crystal	space group	functional	unit cell volume [Å³]	number of formula units Z	volume per atom [Å³]
Zr3HfSe8	I-42m	SevenNet-0+D3(BJ) (machine-learned potential)	554.6	2	23.11